Computed values

formula, symmetry, theory, result
P3 Ru1, P-1, r²SCAN, strongest infrared line 311 cm-1; strongest infrared line's intensity 411 km/mol; total infrared intensity 1812 km/mol; highest polar longitudinal frequency 508 cm-1
AgNiI4, C2, GGA-PBEsol, formation energy -0.25 eV/atom